compound	functional	remark	work of separation [J/m²]
ZrSiSe (001) grown on TlInTe2 (110)	r2SCAN+rVV10	this method failed a lab check: work of separation	0.246